We ran r²SCAN on ZrO2 (Pbca) and found that its ΔE(VB1–VB2) is 0.05 eV.